zinc-doped GaAs with a dopant concentration of 10^19.65 cm⁻³, annealed at 400 °C after growth at 900 °C, an anion share of 0.5 and a hydrogen partial pressure of 10^−1 bar was studied in VASP (PBEsol with hybrid band edges), where its log10 of the free hole concentration p in cm⁻³ equals 19.65, its decimal logarithm of the compensation charge density in cm⁻³ equals 17.1, its log₁₀ of the solubility C_sol in cm⁻³ equals 20.10 and its supersaturation Δμ equals -0.203 eV. WS2 containing 10^20.55 Nb atoms/cm³, grown at 1100 °C and anion richness 1 (0 = anion-poor, 1 = anion-rich) was studied in our DFT code (r2SCAN), where its log10 of the free hole concentration p in cm⁻³ equals 20.55 and its supersaturation Δμ equals -0.105 eV. Within VASP (PBEsol with hybrid band edges), silicon–germanium containing 30% germanium and 10^18.7 boron atoms/cm³, annealed at 475 °C following growth at 700 °C in a hydrogen ambient of 10^−2 bar is found to have a log10 of the free hole concentration p in cm⁻³ of 18.70, a log₁₀ of the solubility C_sol in cm⁻³ of 18.76 and a supersaturation Δμ of -0.0195 eV. Within VASP (PBEsol), CuGaO2 grown in a hydrogen ambient (10^−2 bar, 1100 °C, anion share 1, Cu share 0.5) with Mg at a doping level of 10^15.8 cm⁻³ and given a post-growth anneal at 775 °C (remark: hydrogen from H2 or its compound with the anion, whichever gives it the lower chemical potential) is found to have a log10 of the free hole concentration p in cm⁻³ of 20.86 and a decimal logarithm of the compensation charge density in cm⁻³ of 19.14. Within HSE (33% exact exchange) defect energies in mass action, GaP grown at 900 °C with anion share 0.15, incorporating 26% GaAs and 10^17.18 beryllium atoms per cm³ is found to have a log10 of the free hole concentration p in cm⁻³ of 17.15 and a supersaturation Δμ of -0.833 eV. Within VASP (PBEsol with hybrid band edges), GaAs, doped with 10^18.05 cm⁻³ Be, grown at 700 °C with anion share 0.9 is found to have a log10 of the free hole concentration p in cm⁻³ of 18.01, a log₁₀ of the solubility C_sol in cm⁻³ of 19.72 and a supersaturation Δμ of -0.658 eV. Within our DFT code (r2SCAN), GaSb, doped with 10^19.45 cm⁻³ Ge, grown at 700 °C with anion share 0 and 10^−1 bar of hydrogen, annealed at 450 °C is found to have a log10 of the free hole concentration p in cm⁻³ of 19.86, a decimal logarithm of the compensation charge density in cm⁻³ of 13.95, a log₁₀ of the solubility C_sol in cm⁻³ of 20.74 and a supersaturation Δμ of -0.633 eV. Within VASP (PBEsol with hybrid band edges), CuBr containing 10^15 Li atoms/cm³, grown at 280 °C and anion richness 1 (0 = anion-poor, 1 = anion-rich) is found to have a log10 of the free hole concentration p in cm⁻³ of 15.93, a decimal logarithm of the compensation charge density in cm⁻³ of 19.74 and a supersaturation Δμ of -0.772 eV. Within HSE (33% exact exchange) defect energies in mass action, zinc-doped GaP with a dopant concentration of 10^18.8 cm⁻³, annealed at 550 °C after growth at 1000 °C, an anion share of 0.45 and a hydrogen partial pressure of 10^−1 bar is found to have a log10 of the free hole concentration p in cm⁻³ of 18.67 and a decimal logarithm of the compensation charge density in cm⁻³ of 15.64. phosphorus-doped ZnTe with a dopant concentration of 10^20.15 cm⁻³, annealed at 450 °C after growth at 830 °C, an anion share of 0.67 and a hydrogen partial pressure of 10^−1 bar was studied in VASP (PBEsol), where its log10 of the free hole concentration p in cm⁻³ equals 20.15, its log₁₀ of the solubility C_sol in cm⁻³ equals 19.77 and its supersaturation Δμ equals 0.189 eV. germanium–silicon containing 45% silicon and 10^20.55 aluminum atoms/cm³, annealed at 300 °C following growth at 600 °C in a hydrogen ambient of 10^−1 bar was studied in our DFT code (r2SCAN), where its log10 of the free hole concentration p in cm⁻³ equals 20.55. Within VASP (PBEsol), a solid solution of 5 mol% MgTe in ZnTe, P-doped at a level of 10^18 cm⁻³, grown under hydrogen (10^−1 bar, 500 °C, anion share 0) and thermally annealed at 450 °C is found to have a log10 of the free hole concentration p in cm⁻³ of 17.84 and a supersaturation Δμ of -0.467 eV. Within VASP (PBEsol), zinc-doped CuGaSe2 with a dopant concentration of 10^20.7 cm⁻³, grown at 950 °C and a hydrogen partial pressure of 10^0 bar with anion and copper shares of 1 and 1 respectively is found to have a log10 of the free hole concentration p in cm⁻³ of 21.07, an acceptor level E_A of 0.0408 eV, a decimal logarithm of the compensation charge density in cm⁻³ of 20.16 and a supersaturation Δμ of -0.307 eV. CuI, doped with 10^17 cm⁻³ Se, grown at 200 °C with anion share 0.77 was studied in VASP (PBEsol with hybrid band edges), where its log10 of the free hole concentration p in cm⁻³ equals 18.66, its acceptor level E_A equals 0.375 eV and its supersaturation Δμ equals 0.0748 eV. CdTe containing 10^16.5 Na atoms/cm³, grown at 450 °C and anion richness 1 (0 = anion-poor, 1 = anion-rich) was studied in VASP (PBEsol with hybrid band edges), where its log10 of the free hole concentration p in cm⁻³ equals 15.28, its acceptor level E_A equals 0.0498 eV and its decimal logarithm of the compensation charge density in cm⁻³ equals 16.17. magnesium-doped GaSb with a dopant concentration of 10^19.45 cm⁻³, annealed at 450 °C after growth at 700 °C, an anion share of 0.66 and a hydrogen partial pressure of 10^−1 bar was studied in VASP (PBEsol), where its log10 of the free hole concentration p in cm⁻³ equals 19.60, its decimal logarithm of the compensation charge density in cm⁻³ equals 14.89, its log₁₀ of the solubility C_sol in cm⁻³ equals 20.07 and its supersaturation Δμ equals -0.231 eV. Within VASP (PBEsol with hybrid band edges), SnS containing 10^18.25 Na atoms/cm³, grown at 300 °C and anion richness 1 (0 = anion-poor, 1 = anion-rich) is found to have a log10 of the free hole concentration p in cm⁻³ of 18.45 and a supersaturation Δμ of -0.328 eV. AlSb containing 10^20 Zn atoms/cm³, grown at 900 °C and anion richness 0.67 (0 = anion-poor, 1 = anion-rich) was studied in VASP (PBEsol with hybrid band edges), where its log10 of the free hole concentration p in cm⁻³ equals 19.93, its acceptor level E_A equals 0.0335 eV and its supersaturation Δμ equals -0.0338 eV. Within VASP (PBEsol with hybrid band edges), silicon (dopant: boron, concentration: 10^19 atoms/cm³, growth temperature: 1200 °C) is found to have a log10 of the free hole concentration p in cm⁻³ of 19.00, an acceptor level E_A of 0.0274 eV, a log₁₀ of the solubility C_sol in cm⁻³ of 19.95 and a supersaturation Δμ of -0.432 eV. MoS2 with 15% WS2, doped with 10^19.7 cm⁻³ Ti, grown at 650 °C with anion share 0.7 was studied in VASP (PBEsol with hybrid band edges), where its log10 of the free hole concentration p in cm⁻³ equals 17.08 and its log₁₀ of the solubility C_sol in cm⁻³ equals 17.47. Within VASP (PBEsol with hybrid band edges), a solid solution of 25 mol% WS2 in MoS2, Nb-doped at a level of 10^18.5 cm⁻³, grown under hydrogen (10^−4 bar, 800 °C, anion share 0) and thermally annealed at 675 °C (remark: hydrogen from H2 or its compound with the anion, whichever gives it the lower chemical potential) is found to have a log10 of the free hole concentration p in cm⁻³ of 17.40, an acceptor level E_A of 0.180 eV, a log₁₀ of the solubility C_sol in cm⁻³ of 19.60 and a supersaturation Δμ of -0.376 eV. Within VASP (PBEsol), AlAs grown at 500 °C with anion share 0.8, incorporating 40% GaAs and 10^18.43 beryllium atoms per cm³ is found to have a log10 of the free hole concentration p in cm⁻³ of 18.27 and a supersaturation Δμ of -0.467 eV. Within our DFT code (r2SCAN), GaAs containing 10^19.7 Zn atoms/cm³, grown at 900 °C and anion richness 0.7 (0 = anion-poor, 1 = anion-rich) is found to have a log10 of the free hole concentration p in cm⁻³ of 19.70 and a supersaturation Δμ of -0.615 eV. Within VASP (PBEsol), GaSb containing 10^20.62 Zn atoms/cm³, grown at 700 °C and anion richness 0.9 (0 = anion-poor, 1 = anion-rich) is found to have a log10 of the free hole concentration p in cm⁻³ of 20.62 and an acceptor level E_A of 0.0105 eV. Within VASP (PBEsol with hybrid band edges), a solid solution of 40 mol% AlSb in GaSb, Ge-doped at a level of 10^20.05 cm⁻³, grown under hydrogen (10^−3 bar, 700 °C, anion share 0) and thermally annealed at 350 °C is found to have a log10 of the free hole concentration p in cm⁻³ of 19.88, an acceptor level E_A of 0.0187 eV, a log₁₀ of the solubility C_sol in cm⁻³ of 20.25 and a supersaturation Δμ of -0.0509 eV. MoS2 containing 10^19.5 Nb atoms/cm³, grown at 1000 °C and anion richness 0.7 (0 = anion-poor, 1 = anion-rich) was studied in VASP (PBEsol), where its log10 of the free hole concentration p in cm⁻³ equals 19.04, its log₁₀ of the solubility C_sol in cm⁻³ equals 20.84 and its supersaturation Δμ equals -0.817 eV. a solid solution of 20 mol% GaP in GaAs, Be-doped at a level of 10^17.23 cm⁻³, grown under hydrogen (10^−1 bar, 650 °C, anion share 0.4) and thermally annealed at 550 °C was studied in VASP (PBEsol with hybrid band edges), where its log10 of the free hole concentration p in cm⁻³ equals 17.20, its log₁₀ of the solubility C_sol in cm⁻³ equals 19.38 and its supersaturation Δμ equals -0.785 eV. Within our DFT code (r2SCAN), Al-doped 4H-SiC (N_Al = 10^18.9 cm⁻³, T_growth = 2200 °C, anion share = 0.8) is found to have a log10 of the free hole concentration p in cm⁻³ of 18.16, a log₁₀ of the solubility C_sol in cm⁻³ of 20.62 and a supersaturation Δμ of -1.48 eV. Within VASP (PBEsol with hybrid band edges), silicon (dopant: boron, concentration: 10^19.9 atoms/cm³, growth temperature: 750 °C) is found to have a log10 of the free hole concentration p in cm⁻³ of 19.90, an acceptor level E_A of 0.0274 eV and a supersaturation Δμ of 0.401 eV. Within HSE06 defect energies with mass action, WSe2 grown at 950 °C with anion share 0.7, incorporating 30% WS2 and 10^20.68 niobium atoms per cm³ is found to have a log10 of the free hole concentration p in cm⁻³ of 20.68, a log₁₀ of the solubility C_sol in cm⁻³ of 20.80 and a supersaturation Δμ of -0.0772 eV. Within VASP (PBEsol with hybrid band edges), GeSi grown at 575 °C with 15% Si and Ga doping of 10^19.8 cm⁻³ is found to have a log10 of the free hole concentration p in cm⁻³ of 19.80 and a supersaturation Δμ of -0.180 eV. Within VASP (PBEsol), niobium-doped WSe2 with a dopant concentration of 10^20.7 cm⁻³, annealed at 425 °C after growth at 1100 °C, an anion share of 0.3 and a hydrogen partial pressure of 10^−3.5 bar is found to have a log10 of the free hole concentration p in cm⁻³ of 20.70, an acceptor level E_A of 0.0789 eV, a log₁₀ of the solubility C_sol in cm⁻³ of 21.23 and a supersaturation Δμ of -0.383 eV.